{"formula": "hexagonal Cs₄RbKSb₂", "sg": "P6̄m2, No. 187", "xc": "TPSS", "CBM effective mass [m₀]": 0.17}
{"formula": "NaAg3ZrTe4", "sg": "P-43m", "xc": "DFT-LDA", "CBM effective mass [m₀]": 0.45}
{"formula": "trigonal AlSiP", "sg": "P3m1, No. 156", "xc": "HSE06 hybrid DFT", "CBM effective mass [m₀]": 0.33}
{"formula": "Ag8Sb5As3S16", "sg": "P1", "xc": "r2SCAN meta-GGA", "CBM effective mass [m₀]": 0.71}
{"formula": "triclinic Cs₂TiP₄O₁₃", "sg": "P1̄, No. 2", "xc": "r2SCAN meta-GGA", "CBM effective mass [m₀]": 10.00}
{"formula": "monoclinic K₂Mn₃F₈", "sg": "C2/m, No. 12", "xc": "r²SCAN+U", "CBM effective mass [m₀]": 0.58}
{"formula": "monoclinic C₄Te₆", "sg": "P2₁/c, No. 14", "xc": "PBEsol+D3(BJ)", "CBM effective mass [m₀]": 0.62}
{"formula": "triclinic C₆H₆N₄O₈", "sg": "P1̄, No. 2", "xc": "r²SCAN+rVV10", "CBM effective mass [m₀]": 16.00}
{"formula": "tetragonal Bi₁₄MoO₂₄", "sg": "I4/m, No. 87", "xc": "r2SCAN meta-GGA", "CBM effective mass [m₀]": 0.79}
{"formula": "tetragonal CsSrBi", "sg": "P4/nmm, No. 129", "case": "at 2 GPa", "xc": "HSEsol", "CBM effective mass [m₀]": 0.18}
{"formula": "tetragonal gallium vanadate", "sg": "I4₁/amd, No. 141", "xc": "DFT (PBEsol)", "CBM effective mass [m₀]": 1.76}
{"formula": "triclinic C₂₂H₁₆Cd₃N₃₀S₆", "sg": "P1̄, No. 2", "xc": "r²SCAN+rVV10", "CBM effective mass [m₀]": 10.00}
{"formula": "Li2Pb3Br8", "sg": "C2/m", "xc": "r²SCAN+rVV10", "CBM effective mass [m₀]": 0.60}
{"formula": "monoclinic YBi₃O₂S₄", "sg": "Cm, No. 8", "xc": "DFT (PBEsol)", "CBM effective mass [m₀]": 0.21}
{"formula": "orthorhombic Au₂SnSSe₂", "sg": "Cmc2₁, No. 36", "xc": "r2SCAN meta-GGA", "CBM effective mass [m₀]": 0.50}
{"formula": "tetragonal Ag₂CdO₄", "sg": "I4₁/amd, No. 141", "xc": "r2SCAN meta-GGA", "CBM effective mass [m₀]": 1.40}
{"formula": "K6PbGeSe6", "sg": "Cm", "xc": "TASK", "CBM effective mass [m₀]": 0.73}
{"formula": "rhombohedral FrYTe₂", "sg": "R3̄m, No. 166", "xc": "r²SCAN+rVV10", "CBM effective mass [m₀]": 0.46}
{"formula": "orthorhombic BaSr₂IrO₅", "sg": "Immm, No. 71", "xc": "r2SCAN meta-GGA", "CBM effective mass [m₀]": 1.50}
{"formula": "Sc2ZnHfO6", "sg": "R3", "xc": "r2SCAN meta-GGA", "CBM effective mass [m₀]": 1.57}
{"formula": "rhombohedral Cs₂CeTe₃O₁₂", "sg": "R3̄m, No. 166", "xc": "r2SCAN meta-GGA", "CBM effective mass [m₀]": 1.80}
{"formula": "triclinic SrV₁₃O₁₈", "sg": "P1, No. 1", "xc": "r²SCAN+U", "CBM effective mass [m₀]": 15.00}
{"formula": "monoclinic C₁₄H₁₂N₂NiO₂", "sg": "P2₁/c, No. 14", "xc": "r²SCAN+rVV10", "CBM effective mass [m₀]": 3.60}
{"formula": "monoclinic Sr₂LuNbO₆", "sg": "C2/m, No. 12", "xc": "DFT (PBEsol)", "CBM effective mass [m₀]": 0.76}